Calculated properties

Li$_3$Nb$_4$O$_{12}$ in P1 by r2SCAN and HSE06 (remark: signs depend on the cell's orientation) → d$_{21}$ -24.8 pC/N, d$_{22}$ 31.9 pC/N, d$_{23}$ 1.2 pC/N, d$_{24}$ -75.8 pC/N, d$_{25}$ -6.1 pC/N, d$_{26}$ -25.9 pC/N
Sr$_2$ZnSnO$_5$ in Cmc2$_1$ by r2SCAN meta-GGA (remark: signs depend on the cell's orientation) → d$_{15}$ 0.6 pC/N, d$_{24}$ -1.3 pC/N, d$_{31}$ 1.4 pC/N, d$_{32}$ -7.7 pC/N, d$_{33}$ 30.7 pC/N
chalcopyrite In$_{0.5}$Ga$_{0.5}$P by r2SCAN meta-GGA (remark: signs depend on the cell's orientation) → d$_{14}$ -0.8 pC/N, d$_{36}$ -0.9 pC/N
Ba$_2$TmInSe$_5$ in Cmc2$_1$ by r2SCAN+rVV10 and r2SCAN (remark: signs depend on the cell's orientation) → d$_{15}$ 1.2 pC/N, d$_{24}$ 5.6 pC/N, d$_{31}$ -1.1 pC/N, d$_{32}$ 5.4 pC/N, d$_{33}$ -0.5 pC/N
ordered Mg$_{0.75}$Cd$_{0.25}$O in Pmn2$_1$ by r2SCAN meta-GGA (remark: signs depend on the cell's orientation) → d$_{15}$ 9.3 pC/N, d$_{24}$ 9.7 pC/N, d$_{31}$ 9.0 pC/N, d$_{32}$ 9.1 pC/N, d$_{33}$ -20.2 pC/N
La3AlCrS7 in P21 by r2SCAN and PBEsol+U (remark: signs depend on the cell's orientation) → d$_{14}$ 3.2 pC/N, d$_{16}$ 2.7 pC/N, d$_{21}$ 12.9 pC/N, d$_{22}$ -29.6 pC/N, d$_{23}$ 11.7 pC/N, d$_{25}$ -0.9 pC/N
PbReO4Cl in Pmn21 by r2SCAN meta-GGA (remark: signs depend on the cell's orientation) → d$_{15}$ 49.9 pC/N, d$_{24}$ 18.5 pC/N, d$_{31}$ 4.9 pC/N, d$_{32}$ -4.3 pC/N, d$_{33}$ 60.4 pC/N
MnHf(SO4)3 in R3c by r2SCAN+U and HSE06 (remark: signs depend on the cell's orientation) → d$_{15}$ 0.3 pC/N, d$_{22}$ 2.0 pC/N, d$_{31}$ -0.6 pC/N, d$_{33}$ 0.1 pC/N
Zn3In2Se6 in R3 by r2SCAN+rVV10 and r2SCAN (remark: signs depend on the cell's orientation) → d$_{11}$ 2.5 pC/N, d$_{14}$ 1.4 pC/N, d$_{15}$ -7.1 pC/N, d$_{22}$ 0.1 pC/N, d$_{31}$ -1.6 pC/N, d$_{33}$ 2.8 pC/N
GeAsP in C2 by r2SCAN+rVV10 and r2SCAN (remark: signs depend on the cell's orientation) → d$_{14}$ 1.0 pC/N, d$_{16}$ 3.1 pC/N, d$_{21}$ 1.3 pC/N, d$_{22}$ -1.5 pC/N, d$_{23}$ 0.1 pC/N, d$_{25}$ -0.8 pC/N
ordered Hg$_{0.5}$Zn$_{0.5}$S in Pmn2$_1$ by r2SCAN meta-GGA (remark: signs depend on the cell's orientation) → d$_{15}$ 10.7 pC/N, d$_{24}$ -13.8 pC/N, d$_{31}$ 6.3 pC/N, d$_{32}$ -4.2 pC/N, d$_{33}$ -0.8 pC/N
BaFe$_2$(PO$_4$)$_2$ in P1 by r2SCAN+U and HSE06 (remark: signs depend on the cell's orientation) → d$_{21}$ -0.6 pC/N, d$_{22}$ 0.4 pC/N, d$_{23}$ -0.4 pC/N, d$_{24}$ -7.6 pC/N, d$_{25}$ -0.5 pC/N, d$_{26}$ 5.3 pC/N
KTbGeS$_4$ in P2$_1$ by r2SCAN+rVV10 and r2SCAN (remark: signs depend on the cell's orientation) → d$_{14}$ -0.8 pC/N, d$_{16}$ -3.9 pC/N, d$_{21}$ 1.6 pC/N, d$_{22}$ 4.1 pC/N, d$_{23}$ -4.3 pC/N, d$_{25}$ 1.2 pC/N
Rb$_3$Nb(O$_2$)$_4$ in I$\bar{4}$2m by r2SCAN meta-GGA (remark: signs depend on the cell's orientation) → d$_{14}$ -8.8 pC/N, d$_{36}$ -28.1 pC/N
LiInRh$_4$O$_8$ in F$\bar{4}$3m by r2SCAN meta-GGA (remark: signs depend on the cell's orientation) → d$_{14}$ 4.2 pC/N
Ba$_2$MgBiSb in Cmc2$_1$ by r2SCAN+rVV10 and r2SCAN (remark: signs depend on the cell's orientation) → d$_{15}$ -2.1 pC/N, d$_{24}$ -16.1 pC/N, d$_{31}$ -4.4 pC/N, d$_{32}$ -18.1 pC/N, d$_{33}$ 28.9 pC/N
Cd2Zn2TeSe3 in C2 by r2SCAN+rVV10 and r2SCAN (remark: signs depend on the cell's orientation) → d$_{14}$ -2.2 pC/N, d$_{16}$ 3.7 pC/N, d$_{21}$ 1.9 pC/N, d$_{22}$ 0.3 pC/N, d$_{23}$ -1.9 pC/N, d$_{25}$ -2.4 pC/N
Ca2LaRuO6 in Pc by r2SCAN and HSE06 (remark: signs depend on the cell's orientation) → d$_{31}$ -1.7 pC/N, d$_{32}$ 2.1 pC/N, d$_{33}$ -0.3 pC/N, d$_{35}$ -5.5 pC/N